Simulation summary

r²SCAN+rVV10 gives beta-KBiSe₂ a mean on site force constant (K) of 35 N/m, a mean on site force constant (Bi) of 82 N/m and a mean on site force constant (Se) of 69 N/m.